DFT results

formula & symmetry & functional & result \\
\hline
K3Y3SnS8 & R-3m, #166 & r2SCAN+rVV10 & electron density-of-states effective mass 0.45 m_e; effective density of states for electrons at T = 300 K 7.7e+18 per cm³; energy separation to the next conduction band 1.92 eV; hole effective mass 1.0 m_e; hole density-of-states effective mass 2.0 m_e; valence-band effective DOS at 300 K 7.3e+19 per cm³ \\
Ba2ScNpO6 & Fm-3m & DFT-r2SCAN & electron density-of-states effective mass 23 m_e; effective density of states for electrons at T = 300 K 2.7e+21 per cm³; E(next same-spin CB) − E(lowest CB) 0.00 eV; hole effective mass 4.2 m_e; hole density-of-states effective mass 4.6 m_e; valence-band effective DOS at 300 K 2.4e+20 per cm³ \\
AuInI4 & I-4 & r2SCAN+rVV10 & electron density-of-states effective mass 0.37 m_e; effective density of states for electrons at T = 300 K 5.7e+18 per cm³; energy separation to the next conduction band 1.19 eV; hole effective mass 1.3 m_e; hole density-of-states effective mass 2.7 m_e; valence-band effective DOS at 300 K 1.1e+20 per cm³ \\
FrLiSe & P4/nmm, #129 & r2SCAN+rVV10 & electron density-of-states effective mass 0.24 m_e; effective density of states for electrons at T = 300 K 2.9e+18 per cm³; energy separation to the next conduction band 0.12 eV; hole effective mass 1.5 m_e; hole density-of-states effective mass 3.6 m_e; valence-band effective DOS at 300 K 1.7e+20 per cm³ \\
RbHg2UCl6 & P-3m1, #164 & r2SCAN+rVV10 & electron density-of-states effective mass 14 m_e; effective density of states for electrons at T = 300 K 1.4e+21 per cm³; E(next same-spin CB) − E(lowest CB) 0.00 eV; hole density-of-states effective mass 18 m_e; valence-band effective DOS at 300 K 2e+21 per cm³; valence-band separation Ev1 − Ev2 within the VBM spin channel 0.17 eV \\
C14H12Br2CoO6 & C2/c, #15 & r2SCAN+rVV10 & electron density-of-states effective mass 4.3 m_e; effective density of states for electrons at T = 300 K 2.3e+20 per cm³; E(next same-spin CB) − E(lowest CB) 0.00 eV; energy separation to the opposite-spin conduction band minimum 0.02 eV; hole density-of-states effective mass 14 m_e; valence-band effective DOS at 300 K 1.2e+21 per cm³ \\
C21H16OS & P-1, #2 & r2SCAN+rVV10 & electron density-of-states effective mass 6.9 m_e; effective density of states for electrons at T = 300 K 4.5e+20 per cm³; energy separation to the next conduction band 0.01 eV; hole effective mass 5.6 m_e; hole density-of-states effective mass 5.4 m_e; valence-band effective DOS at 300 K 3.1e+20 per cm³ \\
Rb5O2Br & Cmcm & r2SCAN+rVV10 & electron density-of-states effective mass 0.41 m_e; effective density of states for electrons at T = 300 K 6.6e+18 per cm³; energy separation to the next conduction band 0.63 eV; hole effective mass 5.2 m_e; hole density-of-states effective mass 11 m_e; valence-band effective DOS at 300 K 9.1e+20 per cm³ \\
hexagonal BaI2 & - & r2SCAN+rVV10 & electron density-of-states effective mass 0.54 m_e; effective density of states for electrons at T = 300 K 9.9e+18 per cm³; energy separation to the next conduction band 0.75 eV; hole effective mass 1.7 m_e; hole density-of-states effective mass 9.2 m_e; valence-band effective DOS at 300 K 7e+20 per cm³ \\
C10H18N4O4S3 & P-1, #2 & r2SCAN+rVV10 & electron density-of-states effective mass 5.2 m_e; effective density of states for electrons at T = 300 K 3e+20 per cm³; energy separation to the next conduction band 0.03 eV; hole effective mass 4.3 m_e; hole density-of-states effective mass 4.0 m_e; valence-band effective DOS at 300 K 2e+20 per cm³ \\
BaPbSiS4 & P21/m, #11 & r2SCAN+rVV10 & electron density-of-states effective mass 0.61 m_e; effective density of states for electrons at T = 300 K 1.2e+19 per cm³; energy separation to the next conduction band 0.12 eV; hole effective mass 2.2 m_e; hole density-of-states effective mass 5.6 m_e; valence-band effective DOS at 300 K 3.3e+20 per cm³ \\
Cd4MnSe5 & I-4, #82 & r2SCAN+rVV10 & electron density-of-states effective mass 0.14 m_e; effective density of states for electrons at T = 300 K 1.3e+18 per cm³; E(next same-spin CB) − E(lowest CB) 1.42 eV; hole effective mass 1.3 m_e; hole density-of-states effective mass 3.1 m_e; valence-band effective DOS at 300 K 1.3e+20 per cm³ \\
C16H18ClN3O2 & P-1 & r2SCAN+rVV10 & electron density-of-states effective mass 12 m_e; effective density of states for electrons at T = 300 K 1e+21 per cm³; energy separation to the next conduction band 0.04 eV; hole effective mass 10 m_e; hole density-of-states effective mass 8.4 m_e; valence-band effective DOS at 300 K 6.1e+20 per cm³ \\
CsCd(SCN)3 & P21/c, #14 & DFT-r2SCAN & electron density-of-states effective mass 1.9 m_e; effective density of states for electrons at T = 300 K 6.6e+19 per cm³; energy separation to the next conduction band 0.00 eV; hole effective mass 9.3 m_e; hole density-of-states effective mass 13 m_e; valence-band effective DOS at 300 K 1.1e+21 per cm³ \\
monoclinic BaBiO3 & C2/m & DFT-r2SCAN & electron density-of-states effective mass 0.32 m_e; effective density of states for electrons at T = 300 K 4.5e+18 per cm³; energy separation to the next conduction band 4.21 eV; hole effective mass 0.67 m_e; hole density-of-states effective mass 2.8 m_e; valence-band effective DOS at 300 K 1.1e+20 per cm³ \\
C34H18O2 & C2, #5 & r2SCAN+rVV10 & electron density-of-states effective mass 10 m_e; effective density of states for electrons at T = 300 K 8.3e+20 per cm³; energy separation to the next conduction band 0.00 eV; hole effective mass 4.4 m_e; hole density-of-states effective mass 7.4 m_e; valence-band effective DOS at 300 K 5e+20 per cm³ \\
TlAgTe3 & C2/c, #15 & r2SCAN+rVV10 & electron density-of-states effective mass 1.4 m_e; effective density of states for electrons at T = 300 K 4.3e+19 per cm³; energy separation to the next conduction band 0.00 eV; hole effective mass 0.37 m_e; hole density-of-states effective mass 0.75 m_e; valence-band effective DOS at 300 K 1.6e+19 per cm³ \\
Ca2FeAlO5 & Ima2, #46 & r2SCAN+U & electron density-of-states effective mass 16 m_e; effective density of states for electrons at T = 300 K 1.6e+21 per cm³; E(next same-spin CB) − E(lowest CB) 0.02 eV; hole effective mass 0.71 m_e; hole density-of-states effective mass 1.9 m_e; valence-band effective DOS at 300 K 6.8e+19 per cm³ \\
CaAgF5 & P-1 & DFT-r2SCAN & electron density-of-states effective mass 8.3 m_e; effective density of states for electrons at T = 300 K 6.1e+20 per cm³; E(next same-spin CB) − E(lowest CB) 0.10 eV; hole effective mass 22 m_e; hole density-of-states effective mass 15 m_e; valence-band effective DOS at 300 K 1.5e+21 per cm³ \\
Hg3MnO2F6 & P-3m1, #164 & r2SCAN+U+rVV10 & electron density-of-states effective mass 0.86 m_e; effective density of states for electrons at T = 300 K 2e+19 per cm³; E(next same-spin CB) − E(lowest CB) 0.17 eV; hole effective mass 2.4 m_e; hole density-of-states effective mass 2.9 m_e; valence-band effective DOS at 300 K 1.2e+20 per cm³ \\
Cu2ZnSiTe3S & Cm, #8 & DFT-r2SCAN & electron density-of-states effective mass 0.27 m_e; effective density of states for electrons at T = 300 K 3.5e+18 per cm³; energy separation to the next conduction band 1.26 eV; hole effective mass 0.42 m_e; hole density-of-states effective mass 0.77 m_e; valence-band effective DOS at 300 K 1.7e+19 per cm³ \\
CsBaF3 & C2/c, #15 & DFT-r2SCAN & electron density-of-states effective mass 0.51 m_e; effective density of states for electrons at T = 300 K 9.1e+18 per cm³; energy separation to the next conduction band 0.94 eV; hole effective mass 3.4 m_e; hole density-of-states effective mass 8.4 m_e; valence-band effective DOS at 300 K 6.1e+20 per cm³ \\
vacancy-ordered double perovskite Rb2TeBr6 & - & r2SCAN+rVV10 & electron density-of-states effective mass 0.99 m_e; effective density of states for electrons at T = 300 K 2.5e+19 per cm³; energy separation to the next conduction band 1.18 eV; hole effective mass 1.6 m_e; hole density-of-states effective mass 7.2 m_e; valence-band effective DOS at 300 K 4.9e+20 per cm³ \\
Rb2K2RhO4 & C2/m, #12 & DFT-r2SCAN & electron density-of-states effective mass 11 m_e; effective density of states for electrons at T = 300 K 9.8e+20 per cm³; E(next same-spin CB) − E(lowest CB) 0.01 eV; hole effective mass 31 m_e; hole density-of-states effective mass 13 m_e; valence-band effective DOS at 300 K 1.2e+21 per cm³ \\